Crystal & Symmetry & System & Theory & Remark & Result \\
\hline
β-platinum dioxide & - & interstitial copper atom & r2SCAN with HSE06 band edges & - & transition level above valence band (+2/+1) 1.05 eV; transition level below conduction band (+2/+1) 0.99 eV; transition level above valence band (+1/0) 1.89 eV; transition level below conduction band (+1/0) 0.15 eV \\
BaIn$_{2}$O$_{4}$ & P2$_{1}$/m, monoclinic & indium-site vacancy, atomic position 2e: 0.84, 0.25, 0.89 & r2SCAN with HSE06 band edges & - & transition level above valence band (0/-2) 1.46 eV; transition level below conduction band (0/-2) 2.24 eV; transition level above valence band (-2/-3) 1.82 eV; transition level below conduction band (-2/-3) 1.88 eV \\
C$_{20}$H$_{10}$F$_{2}$N$_{2}$O$_{2}$ & P$\bar{1}$, triclinic & hydrogen-site vacancy, Wyck. 2i, x/a = 0.11, y/b = 0.28, z/c = 0.38 & HSE06 & further charges may be stable & transition level above valence band (0/-1) 2.91 eV; transition level below conduction band (0/-1) 0.84 eV \\
xenotime erbium phosphate & - & fluorine dopant on an oxygen site & r2SCAN with HSE06 band edges & 4f levels left out & transition level above valence band (+1/-1) 4.74 eV; transition level below conduction band (+1/-1) 3.35 eV \\
DyO$_{2}$Rb & R$\bar{3}$m, rhombohedral & dysprosium interstitial & HSE06 & 4f levels left out & transition level above valence band (+3/+1) 3.69 eV; transition level below conduction band (+3/+1) 1.39 eV \\
Cd8Te7Se & F-43m & Cd vacancy, site 16e at 0.62 0.62 0.62 & r2SCAN+rVV10 with HSE06 band edges & - & transition level above valence band (+2/0) 0.12 eV; transition level below conduction band (+2/0) 1.28 eV; transition level above valence band (0/-1) 0.29 eV; transition level below conduction band (0/-1) 1.10 eV; transition level above valence band (-1/-2) 0.38 eV; transition level below conduction band (-1/-2) 1.01 eV \\
Ga2SiS & I-42d & Si vacancy & HSE06 & further charges may be stable & transition level above valence band (+2/0) 0.39 eV; transition level below conduction band (+2/0) 1.73 eV; transition level above valence band (0/-2) 1.11 eV; transition level below conduction band (0/-2) 1.00 eV \\
epsilon-silver vanadium oxide & C2/m, monoclinic & nitrogen dopant on an oxygen site, Wyck. 4i, x/a = 0.32, y/b = 0, z/c = 0.36 & HSE06 & - & transition level above valence band (+3/+2) 0.98 eV; transition level below conduction band (+3/+2) 0.91 eV; transition level above valence band (+2/+1) 1.00 eV; transition level below conduction band (+2/+1) 0.90 eV; transition level above valence band (+1/-1) 1.12 eV; transition level below conduction band (+1/-1) 0.78 eV \\
CdInSbTe & R3m & Li on Cd's site & HSE06 & - & transition level above valence band (0/-1) 0.03 eV; transition level below conduction band (0/-1) 0.78 eV \\
brannerite-type zinc metavanadate & - & zinc-site vacancy & r2SCAN with HSE06 band edges & - & transition level above valence band (+4/+3) 0.40 eV; transition level below conduction band (+4/+3) 3.41 eV; transition level above valence band (+3/+2) 0.80 eV; transition level below conduction band (+3/+2) 3.02 eV \\
α-Si3N4 & P31c & P on N's site, site 6c at 0.0 0.69 0.04 & r2SCAN with HSE06 band edges & - & transition level above valence band (+2/+1) 0.42 eV; transition level below conduction band (+2/+1) 5.71 eV; transition level above valence band (+1/0) 1.13 eV; transition level below conduction band (+1/0) 5.01 eV; transition level above valence band (0/-2) 5.09 eV; transition level below conduction band (0/-2) 1.04 eV \\
orthorhombic silicon diarsenide & Pbam, orthorhombic & tin dopant on an arsenic site, 4h site at (0.1, 0.61, 0.5) & DD-RSH-CAM & further charges may be stable & transition level above valence band (0/-1) 0.62 eV; transition level below conduction band (0/-1) 0.90 eV \\
theta-Al2O3 & C2/m & N on O's site next to a vacancy of O & HSE06 & - & transition level above valence band (+1/-1) 3.97 eV; transition level below conduction band (+1/-1) 2.60 eV \\
Cd$_{2}$HgS$_{3}$ & Cmc2$_{1}$, orthorhombic & lithium dopant on a mercury site & r2SCAN+rVV10 with HSE06 band edges & further charges may be stable & transition level above valence band (+1/-1) 0.07 eV; transition level below conduction band (+1/-1) 1.54 eV \\
Mo$_{4}$O$_{15}$Y$_{2}$ & P2$_{1}$/c, monoclinic & nitrogen dopant on an oxygen site, atomic position 4e: 0.26, 0.64, 0.38 & r2SCAN with HSE06 band edges & further charges may be stable & transition level above valence band (+2/0) 2.08 eV; transition level below conduction band (+2/0) 2.72 eV; transition level above valence band (0/-1) 2.48 eV; transition level below conduction band (0/-1) 2.32 eV \\
HgP$_{2}$ & Pna2$_{1}$, orthorhombic & selenium dopant on a phosphorus site, Wyckoff site 4a, x = 0.01, y = 0.73, z = 0.15 & HSE06 & - & transition level above valence band (+1/-1) 1.49 eV; transition level below conduction band (+1/-1) 0.43 eV \\
Sr2ZnMoO6 & I4/m & Mn on Zn's site & r2SCAN with HSE06 band edges & - & transition level above valence band (+5/+4) 0.70 eV; transition level below conduction band (+5/+4) 2.95 eV; transition level above valence band (+4/+3) 0.86 eV; transition level below conduction band (+4/+3) 2.78 eV; transition level above valence band (+3/+2) 1.02 eV; transition level below conduction band (+3/+2) 2.63 eV \\
Y2(CN2)3 & R-3c & Mg on Y's site & r2SCAN with HSE06 band edges & further charges may be stable & transition level above valence band (0/-1) 1.26 eV; transition level below conduction band (0/-1) 3.96 eV \\
chalcopyrite silver aluminum telluride & - & antisite tellurium on the aluminum sublattice & HSE06 & further charges may be stable & transition level above valence band (+1/0) 0.59 eV; transition level below conduction band (+1/0) 1.52 eV; transition level above valence band (0/-1) 0.88 eV; transition level below conduction band (0/-1) 1.23 eV; transition level above valence band (-1/-3) 1.84 eV; transition level below conduction band (-1/-3) 0.27 eV \\
GeP$_{2}$ (germanium diphosphide) & Pbam, orthorhombic & carbon dopant on a phosphorus site, 4h site at (0.05, 0.9, 0.5) & r2SCAN+rVV10 with HSE06 band edges & - & transition level above valence band (0/-1) 0.73 eV; transition level below conduction band (0/-1) 0.91 eV \\
AlN (aluminum nitride) & - & carbon dopant on a nitrogen site complexed with a scandium dopant on an aluminum site & PBE0 & - & transition level above valence band (+3/0) 0.87 eV; transition level above valence band (0/-1) 2.55 eV \\
WMoSe4 & P-6m2 & Mo vacancy & HSE06 & - & transition level above valence band (+1/0) 0.03 eV; transition level below conduction band (+1/0) 1.39 eV; transition level above valence band (0/-1) 0.37 eV; transition level below conduction band (0/-1) 1.05 eV; transition level above valence band (-1/-2) 1.02 eV; transition level below conduction band (-1/-2) 0.40 eV \\
Ba2MgBi2 & Cmc21 & interstitial H & r2SCAN+rVV10 with HSE06 band edges & - & transition level above valence band (+1/-1) 0.26 eV; transition level below conduction band (+1/-1) 0.70 eV \\
NaPr(SeO4)2 & P-1 & interstitial H & DD-RSH-CAM & 4f levels left out & transition level above valence band (+1/-1) 5.11 eV; transition level below conduction band (+1/-1) 3.35 eV \\
Cd$_{3}$Hg$_{2}$S$_{4}$Se & I$\bar{4}$m2, tetragonal & sulfur-site vacancy, crystallographic site 4f, (x, y, z) = (0, 0.5, 0.65) & HSE06 & further charges may be stable & transition level above valence band (+2/0) 0.76 eV; transition level below conduction band (+2/0) 0.28 eV \\
hexagonal yttrium oxysulfide & P$\bar{3}$m1, trigonal & oxygen-site vacancy & r2SCAN with HSE06 band edges & - & transition level above valence band (-1/-2) 4.13 eV; transition level below conduction band (-1/-2) 0.01 eV \\
PdGeSeS2 & C2/m & Sb on Ge's site & HSE06 & - & transition level above valence band (+1/0) 1.31 eV; transition level below conduction band (+1/0) 0.73 eV; transition level above valence band (0/-1) 1.67 eV; transition level below conduction band (0/-1) 0.37 eV \\
pectolite (Ca$_{2}$HNaO$_{9}$Si$_{3}$) & - & oxygen-site vacancy, Wyck. 2i, x/a = 0.04, y/b = 0.99, z/c = 0.19 & DD-RSH-CAM & further charges may be stable & transition level above valence band (+2/0) 4.51 eV; transition level below conduction band (+2/0) 4.76 eV \\
β-gallium oxide & C2/m, monoclinic & aluminum dopant on a gallium site complexed with a titanium dopant on a gallium site & PBE0 & - & transition level above valence band (+1/0) 3.88 eV \\
AlIn$_{2}$N$_{3}$ & Cmc2$_{1}$, orthorhombic & antisite nitrogen on the aluminum sublattice & DD-RSH-CAM & further charges may be stable & transition level above valence band (+2/+1) 1.09 eV; transition level below conduction band (+2/+1) 1.23 eV \\
alumotantite (aluminum tantalate) & - & nickel dopant on a tantalum site & HSE06 & further charges may be stable & transition level above valence band (+1/-2) 1.05 eV; transition level below conduction band (+1/-2) 3.91 eV; transition level above valence band (-2/-3) 1.78 eV; transition level below conduction band (-2/-3) 3.18 eV \\
cubic K3Sb & Fm-3m & Te on Sb's site & r2SCAN+rVV10 with HSE06 band edges & - & transition level above valence band (+1/0) 1.46 eV; transition level below conduction band (+1/0) 0.01 eV \\